Formula & Symmetry & Method & Remark & Result \\
\hline
Ni2AlZr2N5 & Pc & r2SCAN & - & cell volume 876.0 Å³; number of atoms in the cell 80; volume per atom 10.95 Å³ \\
YbPt2Si2 & I4/mmm & N12 & - & cell volume 165.0 Å³; number of formula units Z 2 \\
K3TeF & Pm-3m & PBEsol & - & cell volume 142.4 Å³; number of atoms in the cell 5; volume per atom 28.48 Å³ \\
CePm2SmN4 & P2/m & r2SCAN & - & cell volume 130.6 Å³; number of atoms in the cell 8 \\
CsKS & R-3m & LDA & - & cell volume (hexagonal axes, Z = 6) 648.2 Å³ \\
KCo2SbAs & I4mm & PBEsol & - & cell volume (Z = 2) 205.1 Å³ \\
Ba2MnTeO6 & Fm-3m & BEEF-vdW & not the ground state & cell volume 577.0 Å³; number of formula units Z 4; volume per atom 14.42 Å³ \\
ScSiO & R-3m & r2SCAN & - & cell volume (hexagonal axes, Z = 6) 265.0 Å³; volume per atom 14.72 Å³ \\